| Formula | Space group | Case | Theory | Result |
|---|---|---|---|---|
| GaMnO$_{5}$Sr$_{2}$ | No. 69 | - | r2SCAN+U | energy separation to the next valence band of the same spin 0.10 eV |
| In$_{2}$Pt$_{5}$ | No. 66 | neutral O interstitial (O$_{\mathrm{i}}$), 28-atom supercell, Pt-rich conditions | SevenNet-0 (machine-learned potential) | E$_{form}$ -0.5 eV |
| Ge$_{2}$HfLi$_{2}$Rh$_{2}$Zr | No. 115 | - | HSE06 | calculated direct band gap 2.27 eV; calculated band gap with SOC 1.98 eV; calculated E$_{g}$^dir (with SOC) 2.22 eV |
| AmK$_{4}$O$_{4}$ | No. 12 | - | r2SCAN | DOS effective mass m$_{d}$* of the conduction band 1.8 m_0; effective conduction band density of states (300 K) 6e+19 cm⁻³; CB1–CB2 separation within the CBM spin channel 0.54 eV; absolute energy difference between the majority- and minority-spin conduction band edges 0.03 eV; hole mass 1.2 m_0; DOS effective mass m*$_{DOS}$ (holes) 3.2 m_0 |